Calculated properties

BaSe2 (C2/m, No. 12); DFT-LDA; volume of the conventional unit cell (6 atoms) 175.7 Å³; volume per atom 29.28 Å³
WNi3Zn2 (P4/mmm, No. 123); r2SCAN+rVV10; volume of the conventional unit cell 71.69 Å³; number of atoms in the cell 6
B19 MoIr; SOGGA11; volume of the conventional unit cell (Z = 2) 59.04 Å³
Ti4S5Se3 (Pm, No. 6); r2SCAN+rVV10; volume of the conventional unit cell 245.0 Å³; number of formula units Z 1; volume per atom 20.41 Å³